Calculated properties

GFN1-xTB (tight binding) run on In5GaN6 (Cm) finished: cell volume (Z = 2) = 396.6 Å³
PET-OMat-S (machine-learned potential) run on C15 TaV2 finished: unit-cell volume (Z = 8) = 363.2 Å³
DFT-HSE06 run on In3BiTe4 (#139) finished: cell volume (16 atoms) = 500.3 Å³
rev-vdW-DF2 run on NbWSSe3 (P3m1) finished: cell volume V = 248.0 Å³, number of formula units Z = 2